cubic Ba4Bi3ZnO12 in Im-3m was studied in r2SCAN, where its free-carrier plasma energy without interband screening equals 2.63 eV, its energy of the lowest plasmon mode equals 1.13 eV, its interband absorption onset energy equals 2.05 eV, its transparency bandwidth above the plasmon resonance equals 0.91 eV, its solar absorptance at zero transmittance equals 78 % and its T_vis of a 10 nm film equals 78 %.
NiCo2Ga3 in P4/mmm was studied in PBEsol, where its enthalpy of formation equals -0.36 eV atom⁻¹.
Within r2SCAN+rVV10 shifted to the HSE06 gap, YH2Cl in R-3m is found to have a refractive index in the long-wavelength limit of 2.17, a high-frequency dielectric constant ε∞ of 4.72, a refractive index at 589 nm of 2.32, a long-wavelength refractive-index anisotropy of 0.196, a birefringence Δn at 589 nm of 0.309 and a direct-transition absorption onset at α = 1 × 10⁴ cm⁻¹ of 2.66 eV.
Within r2SCAN, tetragonal HfAg3Zn12 in P4/mmm is found to have an enthalpy of formation of -0.06 eV atom⁻¹.